First-principles data

At the DFT-r2SCAN level, the (101) surface of B4C (Cmc21) (remark: may be polar) shows a surface energy σ of 3.47 J m⁻².
At the HISS level, the hexagonal MgPbSSe(11-20) surface (P-6m2) (thickness t = 8.0 Å) (remark: doubtful: it includes the strain energy of another functional's geometry) shows a surface energy σ of 0.21 J m⁻².
According to r2SCAN+U, the (10-2) surface of AgZnNiF6 (C2/c) (ending in F over 2 F, F, AgZnNi and 2 F) has a surface energy σ of 0.63 J m⁻².
According to r2SCAN+rVV10, the orthorhombic Li₆NSb(110) surface (Cmme) has a surface energy σ of 0.51 J m⁻².
At the DFT-r2SCAN level, the cubic AgBaSi(001) surface (P2₁3) (thickness t = 6.8 Å) shows a surface energy σ of 0.78 J m⁻².
At the DFT-r2SCAN level, the monoclinic La₂O₇Ti₂(132) surface (C2/m) (remark: perhaps lowered by a distortion) shows a surface energy σ of 0.84 J m⁻².
According to DFT-HSE06, the rhombohedral Fe₃MnNi(11-20) surface (R3m) (thickness t = 4.8 Å) (remark: doubtful: it includes the strain energy of another functional's geometry) has a surface energy σ of 0.88 J m⁻².
According to DFT-r2SCAN, the orthorhombic BaGe₂Pt₅(110) surface (Immm) has a surface energy σ of 0.84 J m⁻².
At the DFT-r2SCAN level, the (10-13) surface of HoZnIn (P63/mmc) shows a surface energy σ of 1.13 J m⁻².
At the DFT-r2SCAN level, the orthorhombic Ca₂O₇RuSb(130) surface (Imma) (remark: may be polar) shows a surface energy σ of 1.41 J m⁻².
At the DFT-HSE06 level, the hexagonal InMgNi₂(10-10) surface (P6₃/mmc) (thickness t = 3.7 Å) (remark: doubtful: it includes the strain energy of another functional's geometry) shows a surface energy σ of 1.60 J m⁻².
According to DFT-r2SCAN, the monoclinic FeK₂NaO₃(100) surface (C2/m) has a surface energy σ of 0.55 J m⁻².
At the r2SCAN+rVV10 level, the (11-22) surface of Na2SO3 (P-3) (remark: perhaps lowered by a distortion) shows a surface energy σ of 0.58 J m⁻².
At the WC level, the tetragonal CuHfPd(110) surface (I4mm) (thickness t = 14.3 Å) (remark: doubtful: it includes the strain energy of another functional's geometry) shows a surface energy σ of 1.76 J m⁻².
At the r2SCAN+rVV10 level, the tetragonal C₄LaN₈RbSi(001) surface (I-4) shows a surface energy σ of 0.41 J m⁻².
At the DFT-r2SCAN level, the (0001) surface of Co7Ir (P-6m2) shows a surface energy σ of 2.17 J m⁻².